First-principles data

triclinic GdMoO4Br (P-1, #2) was studied in r2SCAN, where its absorption length at 30.4 nm (TDDFT) equals 21.4 nm, its absorption length at 58.4 nm (TDDFT) equals 13.5 nm, its 30.4 nm reflectivity calculated with time-dependent DFT equals 0.65 % and its 58.4 nm reflectivity calculated with time-dependent DFT equals 3.88 %.
MnTi2S6 (P-3m1) was studied in r2SCAN, where its absorption length at 30.4 nm (TDDFT) equals 52.3 nm, its absorption length at 58.4 nm (TDDFT) equals 11.7 nm, its 30.4 nm reflectivity calculated with time-dependent DFT equals 0.07 % and its 58.4 nm reflectivity calculated with time-dependent DFT equals 20.1 %.